First-principles data

Q: What does r²SCAN+rVV10 give for CoLa₂Ba (space group R3m)?
A: The conventional cell volume (hexagonal axes) is 433.9 Å³ and the number of atoms in the cell is 12.

Task: estimate the DFT (r2SCAN) result for NaTaS2 (space group P63/mmc).
Answer: cell volume V (Z = 2) 140.7 Å³

Q: What does SevenNet-0 (machine-learned potential) give for orthorhombic NiTiSi (space group Pnma)?
A: The unit cell volume is 158.6 Å³ and the number of formula units Z is 4.

Q: What does r²SCAN+SOC give for AuAlS2 (space group C2/m)?
A: The volume of the unit cell is 154.7 Å³, the number of formula units Z is 2 and the volume per atom is 19.34 Å³.

Q: What does rev-vdW-DF2 give for Sn₃CuO₄ (space group P4mm)?
A: The unit cell volume (8 atoms) is 134.0 Å³ and the volume per atom is 16.75 Å³.

Task: estimate the DFT (r2SCAN) result for Pu₄NaO₁₂ (space group C2/m).
Answer: cell volume 547.4 Å³, number of atoms in the cell 34 and volume per atom 16.10 Å³

Task: estimate the DFT (r2SCAN) result for Al₈GdSr₃O₁₆ (space group P2₁).
Answer: volume of the conventional unit cell 772.2 Å³ and number of formula units Z 2

Q: What does MEAM (force field) give for CoFe₄Mn₂ (space group C2)?
A: The unit cell volume is 165.1 Å³, the number of formula units Z is 2 and the volume per atom is 11.79 Å³.

Task: estimate the DFT-PBEsol result for LaPdSn (space group P-62m).
Answer: unit cell volume (Z = 3) 208.6 Å³

Q: What does DFT (LDA) give for Ga₇N₂P₃As₂ (space group Cm)?
A: The cell volume (Z = 2) is 490.5 Å³.

Q: What does DFT (r2SCAN) give for Zn₂PdNi (space group P4/mmm)?
A: The unit cell volume is 51.04 Å³, the number of atoms in the cell is 4 and the volume per atom is 12.76 Å³.

Q: What does MACE-MPA-0 (machine-learned potential) give for Y₂Cd₃O₆ (space group R3m)?
A: The volume of the conventional unit cell (hexagonal axes) is 545.9 Å³, the number of formula units Z is 3 and the volume per atom is 16.54 Å³.

Task: estimate the DFT-PBEsol result for ordered Mg₀.₂₅Zn₀.₇₅Se (space group Cm).
Answer: unit-cell volume 373.3 Å³, number of atoms in the cell 16 and volume per atom 23.33 Å³

Task: estimate the r²SCAN+SOC result for BiSr₃Br₃ (space group Pm-3m).
Answer: unit cell volume (Z = 1) 270.9 Å³ and volume per atom 38.70 Å³

Q: What does MACE-MPA-0 (machine-learned potential) give for Mo₄Nb₃ (space group C2/m)?
A: The volume of the unit cell (14 atoms) is 232.6 Å³.

Q: What does DFT-PBE give for Ca₂Sr₂Sb₂O (space group Imm2)?
A: The unit cell volume is 402.9 Å³ and the number of atoms in the cell is 14.

Q: What does rev-vdW-DF2 give for Zr₂Hf₂SeS₃Te₄ (space group Cm)?
A: The unit cell volume (24 atoms) is 626.8 Å³ and the volume per atom is 26.12 Å³.

Q: What does rev-vdW-DF2 give for GeZrO₃ (space group I4/m)?
A: The cell volume (Z = 8) is 638.0 Å³.

Task: estimate the DFT (r2SCAN) result for gamma-AlTi.
Answer: unit cell volume (2 atoms) 32.18 Å³

Q: What does rev-vdW-DF2 give for cubic CdF₂?
A: The volume of the conventional unit cell is 160.9 Å³, the number of formula units Z is 4 and the volume per atom is 13.41 Å³.

Task: estimate the r²SCAN+rVV10 result for In₂FeSiSe₆ (space group C2/c).
Answer: conventional cell volume (80 atoms) 2167 Å³

Task: estimate the PET-OMat-S (machine-learned potential) result for Cr4MoN5 (space group P-6m2).
Answer: volume of the unit cell (10 atoms) 85.27 Å³

Task: estimate the DFT (r2SCAN) result for V6W5Al (space group Immm).
Answer: volume of the conventional unit cell 345.4 Å³ and number of formula units Z 2

Task: estimate the DFT (r2SCAN) result for La3SnN (space group Pm-3m).
Answer: unit cell volume 133.5 Å³ and number of atoms in the cell 5